With DFT-HSE06, we obtain for Na6H4ClF (C2/m) a volume of the unit cell of 368.8 Å³ and a number of formula units Z of 2.

With DFT-r2SCAN, we obtain for Cs2AuCdI (P4/nmm) a unit cell volume (Z = 2) of 467.3 Å³.

Calculations on ullmannite-type IrBiS with SCAN yield a unit cell volume of 231.4 Å³ and a number of atoms in the cell of 12.

Calculations on La8As3PS4 (R-3m) with r²SCAN+rVV10 yield a unit-cell volume (hexagonal axes) of 1302 Å³ and a number of formula units Z of 3.

With RPBE, we obtain for Pt3Zn3Sn2 (R3m) a conventional cell volume (hexagonal axes, Z = 3) of 488.6 Å³.

With DFT-r2SCAN, we obtain for ZrOSe (P4/nmm) a unit-cell volume of 90.16 Å³ and a number of atoms in the cell of 6.

Calculations on Sc2In2AlN5 (R3m) with DFT-PBEsol yield a conventional cell volume (hexagonal axes) of 335.1 Å³, a number of formula units Z of 3 and a volume per atom of 11.17 Å³.

With DFT-PBEsol, we obtain for BaCa3MgTe5 (Cm) a cell volume V of 641.9 Å³, a number of atoms in the cell of 20 and a volume per atom of 32.09 Å³.

Calculations on Y3PdZn3Si2 (P-62m) with PET-OMat-S (machine-learned potential) yield a cell volume V (Z = 1) of 174.7 Å³ and a volume per atom of 19.41 Å³.

With r²SCAN+rVV10, we obtain for Cs2BiCl6 (I4/mmm) a unit cell volume (Z = 2) of 561.8 Å³.

With DFT (LDA), we obtain for HfTiN2 (P4/mmm) a cell volume (4 atoms) of 40.99 Å³.

With DFT-r2SCAN, we obtain for LaZrCu2 (P4/mmm) a volume of the unit cell of 81.64 Å³, a number of atoms in the cell of 4 and a volume per atom of 20.41 Å³.

Calculations on NiBiIn4 (P4/mmm) with DFT (LDA) yield a unit cell volume (6 atoms) of 144.3 Å³.

With DFT-r2SCAN, we obtain for Hf5Ga4Pb (Pmmn) a unit cell volume (Z = 2) of 391.0 Å³.

With DFT-HSE06, we obtain for Pb2(BO3)Br (P321) a volume of the conventional unit cell of 148.6 Å³ and a number of atoms in the cell of 7.

With DFT-r2SCAN, we obtain for Ti3Ge (Fm-3m) a volume of the conventional unit cell (16 atoms) of 255.4 Å³.